DFT results

Formula & Space group & Method & Atomic volume [A^3/atom] \\
\hline
CoZn & P4/nmm & r2SCAN meta-GGA & 12.2 \\